compound; space group; functional; result
Ti2ScB6; P6/mmm, #191; PBEsol; "lowest optical-branch frequency at the BZ center (negative for an imaginary mode) 318.6 cm^-1; ρph(300 K) in the ab plane 5.707 μΩ cm; phonon contribution to the c-axis resistivity at room temperature 7.341 μΩ cm; electron-phonon interaction constant lambda 0.190; electron mean free path at room temperature 22.35 nm"
Mn3(SeO3)3·H2O; P-1, #2; HSE06; theoretical minimum vertical gap between the valence and conduction bands 4.03 eV